First-principles data

DFT-PBEsol predicts that Mo2NbSiC4 (space group P3m1) has a lowest q = 0 optical phonon frequency ν_opt (minus sign if imaginary) of 107.7 cm-1.

DFT (r2SCAN) predicts that SnZrSi2O7 (space group C2) has a frequency ω of the strongest infrared-active mode of 866 cm-1, a highest infrared intensity among the vibrational modes of 2465 km/mol, a sum of IR intensities of 12359 km/mol and a highest polar LO phonon frequency of 1083 cm-1.

r2SCAN+rVV10 predicts that In2Zn2S5 (space group R3m) has a CBM effective mass of 0.19 mₑ.

r2SCAN+rVV10 predicts that rhenium(VI) chloride (space group R-3) has a ρ × λ (worst axis) of 64.7 ×10⁻¹⁶ Ω m² and a spin polarization of the current of 100 %.

DFT (r2SCAN) gives Tl2Ba2Bi2Mg11F34 (space group P-1) a ΔE_f of -3.52 eV/atom.

r2SCAN+rVV10 gives Cs6ICl5 (space group C2/m) a ΔE_hull of 51 meV atom⁻¹, an atomization energy per atom of 3.26 eV/atom, a theoretical density of 3.48 g/cm^3 and a SOC-corrected formation energy of -2.198 eV/atom.

DFT (LDA) gives AlSiCN (space group P3m1) (ε_biax = -2.4% in the (0001) plane) a lowest q = 0 optical phonon frequency ν_opt (minus sign if imaginary) of 241.2 cm-1, a relative permittivity ε_r (electronic contribution, averaged over directions) of 5.683, a n_avg (long-wavelength limit, mean over directions) of 2.384 and an optical birefringence (extraordinary minus ordinary) of 0.030.

DFT (r2SCAN) gives Ga2Mg7 (space group P-31m) a Re ε_r at 633 nm wavelength of -34 and an absorptive part ε_2 of the complex permittivity for 633 nm light of 17.